Simulation summary

| Crystal | Symmetry | System | Method | Remark | Result |
|---|---|---|---|---|---|
| NaSc2S3 | P63/mmc | (20-21) surface | r²SCAN | - | specific surface energy 0.76 J/m^2 |
| AlCuSe4Zn2 | I-42m, No. 121 | N-for-Se substitution | r²SCAN with HSE06 band edges | further charges may be stable | ZPL of the conduction-band-to-defect transition (initial charge state 0) 1.81 eV; E_rel (e⁻ capture at q = 0) 0.20 eV; average vibrational quantum for electron capture by a centre of charge 0 36 meV; lower limit of the Huang-Rhys parameter for electron capture at q = 0 5.6; classical ΔEb for nonradiative electron capture at charge 0 3.22 eV; photoluminescence peak energy for radiative recombination of a conduction-band electron with the defect in charge state 0 1.61 eV |
| TbMgNi | Cmcm | - | r²SCAN | - | DOS at the Fermi level 0.64 per eV per atom |
| HfP3Sc2 | C2/m, No. 12 | - | r²SCAN | - | worst-axis ρ0λ 21.9 ×10⁻¹⁶ Ω m² |
| In2N2Ti3V | P3m1, No. 156 | - | r²SCAN | - | worst-axis ρ0λ 56.3 ×10⁻¹⁶ Ω m² |
| Pt3S2Se4 | P3m1, No. 156 | - | r²SCAN+rVV10 | - | enthalpy of formation -0.46 eV/atom |
| Ca2In2S5 | P-3m1, No. 164 | +0.8% equibiaxial strain in (0001) | Hartree-Fock | - | calculated smallest valence-to-conduction band gap at the same k-point 8.018 eV |
| V4Mo3Ir | P4/mmm | - | r²SCAN | - | real part of the dielectric constant at a wavelength of 633 nm -1.0; imaginary part of the dielectric function at 633 nm 32 |
| a-ZrO2 with an Ir3Hf overlayer | - | - | r²SCAN with HSE06 band edges | a learned potential made the glass; doubtful | φBp 3.472 eV |
| CsF2H4N | Pnma, No. 62 | - | r²SCAN | - | average volume per atom 12.7 Å³/atom |
| CoO | R-3m | at 600 K | r²SCAN+U | - | percentage ratio of third-order to harmonic forces under classical thermal sampling 26; four-phonon percentage of the total scattering rate of heat-carrying phonons 16; percentage contribution of tunneling to thermal conductivity 4 |
| GaPt6Ta | P4/mmm, No. 123 | - | PBEsol | - | density of states within about 0.4 eV of the Fermi energy 0.321 states/eV per atom |
| BaCa2Se4Sr | P2/m, No. 10 | absolute temperature 300 K | r²SCAN+rVV10 | - | 50% quantile of the κL-weighted phonon frequency distribution 52 cm^-1; 90% quantile of the κL-weighted phonon frequency distribution 114 cm^-1 |
| Co3FeS4Se4 | C2/m, No. 12 | - | PBEsol+DMFT | - | largest screened d-shell local moment in the paramagnetic phase 1.406 μB; largest unscreened (instantaneous) d-shell local moment 2.090 μB; QP mass enhancement 1.934 |
| Ag2AsS3 | Imm2 | - | r²SCAN | - | R(450 nm) 26 %; R(550 nm) 24 %; R(633 nm) 26 %; R(650 nm) 26 % |
| Er2O2Te | I4/mmm, No. 139 | (001) surface plane | r²SCAN | 4f levels left out | VBM depth below vacuum 6.10 eV |
| CaHf2P3 | P-3m1, No. 164 | - | r²SCAN | - | worst-axis ρ0λ 70.7 ×10⁻¹⁶ Ω m² |
| 2H delafossite CuO2Y | - | - | r²SCAN | - | mh* (ab plane) 2.6 m₀; effective mass of holes in the c direction 12 m₀ |
| monolayer PdS2 stacked on monolayer WSe2 | - | - | r²SCAN+rVV10 with HSE06 band edges | this method failed a lab check: barrier for holes | barrier height for holes going from WSe2 to PdS2 0.955 eV |
| Au3In5La2 | Cmc21, No. 36 | - | r²SCAN | - | La 5d electron count per atom (filled states) 2.2; centre of gravity of the occupied La 5d states with respect to the Fermi energy -2.54 eV; La 4f electron count per atom (filled states) 0.2; centre of gravity of the occupied La 4f states with respect to the Fermi energy -1.71 eV; Au 5d electron count per atom (filled states) 9.5; centre of gravity of the occupied Au 5d states with respect to the Fermi energy -5.09 eV |
| NbPdTi | P4/nmm, No. 129 | - | r²SCAN | - | stiffness coefficient c11 210 GPa; stiffness coefficient c12 126 GPa; stiffness coefficient c13 132 GPa; stiffness coefficient c33 232 GPa; stiffness coefficient c44 37.0 GPa; stiffness coefficient c66 77.2 GPa |
| AgLaNiP2 | P4/nmm, No. 129 | - | r²SCAN | - | La 5d PDOS at EF (states/eV/La atom) 0.11; La 4f PDOS at EF (states/eV/La atom) 0.078; Ni 3d PDOS at EF (states/eV/Ni atom) 0.53; Ag 4d PDOS at EF (states/eV/Ag atom) 0.028; P 3p PDOS at EF (states/eV/P atom) 0.22 |
| Au7Al3 | P63mc | - | r²SCAN | - | lightness (L*) 84; CIELAB a* 1; b* 0.00; CIE 1976 a,b chroma 1 |
| Cl7CrCs3 | P21/c, No. 14 | - | HSE06 | - | calculated energy gap 0.81 eV |